Computed values

PET-MAD-S 1.6 (machine-learned potential) run on MoPb₃O₆ (space group C2/m), -3% biaxial strain parallel to (001), zero out-of-plane strain finished: strain-induced change in total energy = 18.37 meV per atom, average in-plane stress (tensile positive) = -6.763 GPa